Calculated properties

Formula  Space group  Theory  Heat of formation [eV per atom]
cubic GaPtHfLi  F-43m  DFT-r2SCAN  -0.90